Computed values

crystal; symmetry; method; result
CuZrTaSe5; Cmc21, No. 36; r2SCAN+rVV10; "density 6.36 g/cm³; cohesive energy 4.99 eV/atom; states at Fermi level 0.117 per eV per atom"
Si2B3ON5; Cm, No. 8; r2SCAN meta-GGA; "density 2.23 g/cm³; energy above competing phases 74 meV/atom; cohesive energy 6.48 eV/atom"
KAsH2; Imm2, No. 44; r2SCAN meta-GGA; "density 2.22 g/cm³; energy above competing phases 3 meV/atom; cohesive energy 2.39 eV/atom"
Ca3AsN; Im-3, No. 204; GGA-PBEsol; density 3.33 g/cm³